Calculated properties

compound & space group & case & theory & remark & result \\
\hline
Sr2Ni2AsP & P-6m2 & - & r2SCAN & - & ω$_{p}$ 4.25 eV; root-mean-square Fermi velocity 4.53 ×10⁵ m/s; interconnect figure of merit ρλ 15.0 ×10⁻¹⁶ Ω m²; lowest plasma frequency ω$_{p}$ 0.64 eV; highest plasma frequency ω$_{p}$ in any direction 5.18 eV; product of resistivity and electron mean free path along the most favourable axis 10.3 ×10⁻¹⁶ Ω m² \\
TcBr$_{3}$ & Pmmn, no. 59 & - & r²SCAN+rVV10 & without LO-TO splitting & maximum zone-center phonon frequency (no LO-TO splitting) 274 cm^-1 \\
hexagonal BeO(10$\bar{1}$0) grown on orthorhombic FeAs$_{2}$(101), coincidence cell 2 & - & - & r²SCAN+rVV10 with HSE06 band edges & - & band offset VBM(BeO) − VBM(FeAs$_{2}$) -3.48 eV; band offset CBM(BeO) − CBM(FeAs$_{2}$) 4.79 eV \\
AgMgGaTe3 & Cm & electrons & r²SCAN with spin–orbit coupling & The undoped crystal's own electrons and holes change the coefficient by 10 μV/K or more up to 10¹⁸ per cm³ at 600 K and up to 10¹⁹ at 900 K, and the second set's often at heavier doping and lower temperature too. Those values hang on the gap, and on giving electrons and holes the same relaxation time. r2SCAN usually makes a gap too narrow. HSE06 gives these bands a gap of 0.97 eV & Seebeck coefficient (1e+18 cm⁻³ doping, 600 K) -495 uV/K; Seebeck coefficient (1e+19 cm⁻³ doping, 600 K) -322 uV/K; Seebeck coefficient (1e+20 cm⁻³ doping, 600 K) -157 uV/K; Seebeck coefficient (1e+21 cm⁻³ doping, 600 K) -42 uV/K \\
Na$_{3}$BeAlSi$_{2}$O$_{8}$ & P2$_{1}$2$_{1}$2, no. 18 & electrons in the conduction band & r²SCAN with spin–orbit coupling & - & Seebeck coefficient (1e+18 cm⁻³ doping, 300 K) -403 uV/K; Seebeck coefficient (1e+19 cm⁻³ doping, 300 K) -213 uV/K; Seebeck coefficient (1e+20 cm⁻³ doping, 300 K) -68 uV/K \\
C1b MnNiSb & - & - & r2SCAN & - & mean Bader effective charge Q$_{B}$ of Mn 0.78 e; mean Bader effective charge Q$_{B}$ of Ni -0.61 e; mean Bader effective charge Q$_{B}$ of Sb -0.18 e \\
TmMoO$_{4}$F & C2/m, no. 12 & point defect S$_{\mathrm{F}}$ & r²SCAN with HSE06 band edges & further charges may be stable & unpaired-spin count for q = +3 0.00; unpaired-spin count for q = +2 1; unpaired-spin count for q = +1 0.00; unpaired-spin count for q = -1 0.00 \\
MgNiSn & Pnma, no. 62 & - & r2SCAN & - & occupation n_3d per Ni atom 9.0; band center ε_3d − E$_{F}$ of occupied Ni states -2.01 eV; occupation n_5s per Sn atom 1.6; band center ε_5s − E$_{F}$ of occupied Sn states -7.90 eV; occupation n_5p per Sn atom 3.5; band center ε_5p − E$_{F}$ of occupied Sn states -3.10 eV \\
C$_{16}$H$_{14}$Br$_{2}$CuN$_{2}$O$_{4}$ & C2/c, no. 15 & - & r²SCAN+rVV10 & - & energy above the hull (EAH) 392 meV atom⁻¹; atomisation energy per atom 4.81 eV atom⁻¹; theoretical density 2.17 g/cm³ \\
α-quartz SiO$_{2}$ & P3$_{2}$21, no. 154 & point defect Mg$_{\mathrm{Si}}$ & HSE06 & - & trap level E$_{t}$ − E$_{v}$ (−1/−2) 3.03 eV; trap depth E$_{c}$ − E$_{t}$ (−1/−2) 4.76 eV \\
Sr3Au4Al4 & I-43m & - & r2SCAN & - & electronic DOS at the Fermi energy 0.76 per eV per atom \\
Ti$_{3}$PdZn$_{4}$ & Pmmn, no. 59 & - & r2SCAN & - & zz component of the Pd electric-field-gradient tensor in its principal axis system 4.76 ×10²¹ V/m²; EFG asymmetry parameter η at the Pd site 0.20; magnitude of C$_{Q}$(Pd) 76.0 MHz; highest nuclear quadrupole resonance frequency of palladium 22.6 MHz \\
Ti$_{5}$VN$_{6}$ & C2/m, no. 12 & - & r2SCAN & - & logarithmic volume derivative of the magnetic moment 2.39; inverse volume compressibility 285 GPa \\
ordered Ni$_{3}$Sn$_{0.75}$Ge$_{0.25}$ & P4/mmm, no. 123 & - & r2SCAN & - & Fermi-level DOS projected onto Ni 3d orbitals (per eV per Ni atom) 0.54; Fermi-level DOS projected onto Sn 5s orbitals (per eV per Sn atom) 0.006; Fermi-level DOS projected onto Sn 5p orbitals (per eV per Sn atom) 0.069; Fermi-level DOS projected onto Ge 4s orbitals (per eV per Ge atom) 0.001; Fermi-level DOS projected onto Ge 4p orbitals (per eV per Ge atom) 0.072 \\
KTlPdBr$_{4}$ & Pmmm, no. 47 & - & HSE06 & - & calculated minimum direct energy gap 2.06 eV; bandgap calculated with spin–orbit coupling (SOC) 1.99 eV; calculated lowest direct bandgap including spin-orbit interaction 2.04 eV \\
MgCdSi2P4 & I-4 & -1.2% biaxial strain in the (001) plane & HSE06 & - & lattice parameter a 5.631 angstrom; length of lattice vector c 10.51 angstrom; theoretical density 3.157 g/cm³; average nearest-neighbor distance 2.321 angstrom; min. P–1NN distance 2.248 angstrom; maximum distance from P to its first-shell neighbors 2.558 angstrom \\